Simulation summary

r²SCAN shifted to the HSE06 gap gives Tl2ScF5 (C2/c, monoclinic) a direct absorption edge (α = 1 μm⁻¹) of 5.38 eV, a computed energy difference ΔE (absorption onset minus band gap) of 0.35 eV, a direct absorption edge (α = 10 μm⁻¹) of 5.67 eV, an absorption coefficient at 589 nm from direct transitions of 0.00 per μm and a η_max of an ideal 0.5 μm thick solar cell (direct transitions only) of 0.0 %.
r²SCAN gives Mg5NiAu4 (P4/mmm) a mean Bader charge on magnesium atoms of 1.61 e, a mean Bader charge on nickel atoms of -1.50 e and a mean Bader charge on gold atoms of -1.63 e.
r²SCAN gives TbScSe2 (Fd-3m, cubic) a formation energy per atom of -1.91 eV per atom.
r²SCAN+U gives BaHgNiF6 (P-31c, trigonal) an average Bader volume of Ba of 26.6 Å³, an average Bader volume of Hg of 19.0 Å³, an average Bader volume of Ni of 8.7 Å³ and an average Bader volume of F of 16.2 Å³.
r²SCAN+U gives Ba3NiOs2O9 (P-3m1) an effective mass of electrons of 5.30 m_e.
QSGW predicts that double perovskite Ba2CdWO6 (Fm-3m) has a computed min. direct gap of 5.769 eV.
r²SCAN predicts that Ba7RhAu4 (Cm, monoclinic) has a modulus of elasticity in shear of 9.6 GPa, a Young's modulus of 25.4 GPa, a Poisson's coefficient ν of 0.32, a D_calc of 6.58 g/cm³, an inverse volume compressibility of 23.7 GPa and a universal anisotropy index A^U of 0.53.
r²SCAN+rVV10 predicts that SbSeI (Pnma, orthorhombic) (remark: the highest of several in any direction) has an ωLO(q → 0) of 223 cm-1.
r²SCAN predicts that Ag2CdSiTeS3 (Cm, monoclinic) (remark: without LO-TO splitting) has a highest-frequency Γ mode without LO–TO splitting of 499 cm-1.
MEAM (force field) predicts that Ti3Ni (P63/mmc, hexagonal) has a V/N of 15.3 Å3/atom.
Stillinger-Weber (force field) gives ordered Cd0.5Zn0.5S(110) surface (Pmn21, orthorhombic) (film thickness 13.7 Å) a surface energy σ of 0.87 J/m2.
r²SCAN+DMFT at 600 K with a fixed double counting, paramagnetic gives ScMo3Mn8Al6C6 (Cm, monoclinic) (double counting: fixed, bands: r2scan, kelvin: 600) a DMFT bandgap Eg in the PM phase of 0.0 eV, a maximum persistent local moment μ_loc (one Cartesian component, paramagnetic DMFT) of 1.10 μB and a maximum instantaneous local moment along a single axis (DMFT) of 2.22 μB.
r²SCAN predicts that DyPd2Si (Pnma, orthorhombic) has an interband imaginary permittivity ε″ at 3 eV of 11 and an interband imaginary permittivity ε″ at 5 eV of 7.3.
r²SCAN predicts that TaRhCu2 (I-4m2, tetragonal) has a basal-plane ρλ of 21.20 10⁻¹⁶ Ω m² and a ρλ along the c-axis of 33.62 10⁻¹⁶ Ω m².
r²SCAN+rVV10 gives K2AcBiTe4 (P2/m, monoclinic) a zz component of the Bi electric-field-gradient tensor in its principal axis system of 5.15 ×10²¹ V/m², a (Vxx − Vyy)/Vzz at the Bi site of 0.87, a magnitude of CQ(Bi) of 52.5 MHz, a frequency of the uppermost Bi NQR line of 8.19 MHz, a zz component of the Ac electric-field-gradient tensor in its principal axis system of 6.13 ×10²¹ V/m² and a (Vxx − Vyy)/Vzz at the Ac site of 0.58.
r²SCAN predicts that NaLaOsH6 (F-43m, cubic) has a minimum osmium–hydrogen bond distance d_min of 1.71 angstrom, a minimum lanthanum–hydrogen bond distance d_min of 2.59 angstrom and a minimum sodium–hydrogen bond distance d_min of 2.59 angstrom.
r²SCAN predicts that BaPtZnIn2 (P4/nmm, tetragonal) has an optical absorption per unit volume of a small spherical particle in water between 400 and 700 nm of 25 μm²/μm³ and an optical absorption per unit volume of a small spherical particle in water between 700 and 1350 nm of 5.3 μm²/μm³.
r²SCAN predicts that a neutral B interstitial in CrB2 (P63/mmc) (48-atom cell) has a max. displacement of host atoms of 0.081 angstrom.
PBEsol+DMFT at 600 K with a fixed double counting, paramagnetic predicts that NaSr4LaTi4V2N12 (P4mm, tetragonal) (double counting: fixed, bands: pbesol, kelvin: 600) has a DMFT bandgap Eg in the PM phase of 0.0 eV, a mass renormalisation factor within DMFT of 1.28, a Sommerfeld parameter γ per f.u. in dynamical mean-field theory (DMFT) of 21.2 mJ/(mol K²), a maximum persistent local moment μ_loc (one Cartesian component, paramagnetic DMFT) of 0.34 μB and a maximum instantaneous local moment along a single axis (DMFT) of 1.68 μB.
PET-OMAD-S (machine-learned potential) gives YInSe2 (R3m, rhombohedral) a compression modulus of 39 GPa.
r²SCAN predicts that RbLaTiO4 (P4/nmm, tetragonal) has a mean Bader charge on rubidium atoms of 0.84 e, a mean Bader charge on lanthanum atoms of 2.12 e, a mean Bader charge on titanium atoms of 2.27 e and a mean Bader charge on oxygen atoms of -1.31 e.
r²SCAN gives Mn3Co4Sn (I4/mmm) a lowest optical phonon frequency at Γ (imaginary shown as negative) of 159.6 cm-1.
r²SCAN with HSE06 band edges gives Co3Fe deposited on a-ZrO2 (remark: a learned potential made the glass; doubtful) a p-type barrier height of 3.621 eV.
r²SCAN gives Li4SbS4 (Cmcm, orthorhombic) a zz component of the Sb electric-field-gradient tensor in its principal axis system of 3.72 ×10²¹ V/m², a (Vxx − Vyy)/Vzz at the Sb site of 0.63, a magnitude of CQ(Sb) of 48.9 MHz and a frequency of the uppermost Sb NQR line of 13.8 MHz.